Simulation summary

According to r2SCANh, Zn<sub>10</sub>GeSi<sub>8</sub>As<sub>16</sub>Te<sub>4</sub> [I-4, no. 82] has a cell volume V (78 atoms) of 1774 Å³.
At the DFT (r2SCAN) level, Ba2CoAgN [P4/mmm] shows a cell volume V of 118.5 Å³, a number of atoms in the cell of 5 and a volume per atom of 23.69 Å³.
According to DFT (r2SCAN), BaLi<sub>2</sub>SiSe<sub>4</sub> [I-42m, no. 121] has a cell volume V of 404.6 Å³, a number of atoms in the cell of 16 and a volume per atom of 25.29 Å³.
According to MACE-MPA-0 (machine-learned potential), Ga<sub>2</sub>PdCo<sub>2</sub>IrMn<sub>2</sub> [P-4m2, no. 115] has a cell volume V of 106.5 Å³ and a number of formula units Z of 1.
According to r2SCAN+SOC, ScYPt2 [P4/mmm] has a cell volume V of 77.27 Å³, a number of atoms in the cell of 4 and a volume per atom of 19.32 Å³.
At the SCAN level, TiNH [F-43m, no. 216] shows a cell volume V of 100.9 Å³ and a number of formula units Z of 4.
According to DFT (PBE), NbTiBa<sub>2</sub>O<sub>6</sub> [P4/mmm, no. 123] has a cell volume V of 135.3 Å³, a number of formula units Z of 1 and a volume per atom of 13.53 Å³.
According to PET-OMat-S (machine-learned potential), Al<sub>2</sub>Co<sub>4</sub>NiCr [R-3m, no. 166] has a cell volume V (hexagonal axes, Z = 3) of 273.5 Å³.
According to PBE+D3(BJ), CdAgN [P6<sub>3</sub>/mmc, no. 194] has a cell volume V of 92.86 Å³ and a number of formula units Z of 2.
At the PET-OMat-S (machine-learned potential) level, HfCoBaO<sub>4</sub> [I4mm, no. 107] shows a cell volume V of 193.1 Å³ and a number of atoms in the cell of 14.
According to rVV10, In<sub>2</sub>TeSe [R3m, no. 160] has a cell volume V (hexagonal axes) of 404.8 Å³ and a number of formula units Z of 3.
According to r2SCAN+rVV10, Sn<sub>5</sub>Se<sub>4</sub> [P2<sub>1</sub>/c, no. 14] has a cell volume V of 518.9 Å³, a number of formula units Z of 2 and a volume per atom of 28.83 Å³.